First-principles data

Formula  Space group  Theory  Intensity reflection coefficient at 450 nm [%]  Intensity reflection coefficient at 550 nm [%]  Intensity reflection coefficient at 633 nm [%]  Intensity reflection coefficient at 650 nm [%]
MgPd4Ga3  R3  r2SCAN meta-GGA  54  54  55  53
AuGeSb2  I-42d  r2SCAN+rVV10  43  40  44  44
Ca$_3$Ni$_2$In$_3$  C2/m, No. 12  r2SCAN meta-GGA  50  55  58  59
Ca$_4$ScS$_5$  I4/mmm, No. 139  r2SCAN meta-GGA  14  11  9  8
V2Rh3Ir3  Pmmm  r2SCAN meta-GGA  76  73  70  69
Sr$_3$Al$_2$Ge$_2$  C2/m, No. 12  r2SCAN meta-GGA  43  42  41  41
Sr2MgSbO6  R-3  r2SCAN meta-GGA  5  3  1  1
Sr$_3$Cu$_8$Zn$_3$  Immm, No. 71  r2SCAN meta-GGA  55  66  72  73
ScAuGe  P-62m, No. 189  r2SCAN meta-GGA  52  50  49  49
ZrPt5P  P4/mmm  r2SCAN meta-GGA  57  54  55  55
LiZrSe$_2$  P-3m1, No. 164  r2SCAN meta-GGA  23  32  22  19
Hf2TaSe6  C2/m  r2SCAN+rVV10  27  43  44  43
Sc$_4$InSnC$_2$  P-6m2, No. 187  r2SCAN meta-GGA  39  51  54  55
Sr$_2$GaGe$_3$  Cm, No. 8  r2SCAN meta-GGA  46  42  39  38
WMo$_{14}$Al  P4/mmm, No. 123  r2SCAN meta-GGA  58  57  63  64
Ti$_6$PdPt  Pm-3, No. 200  r2SCAN meta-GGA  48  63  67  67
Sr2Rh12Si7  P-6  r2SCAN meta-GGA  52  54  56  57
ScHfMn$_4$  F-43m, No. 216  r2SCAN meta-GGA  50  52  57  58
WPd$_6$Cu  P4/mmm, No. 123  r2SCAN meta-GGA  64  67  69  69
SbSe$_2$  R-3m, No. 166  r2SCAN+rVV10  43  32  30  31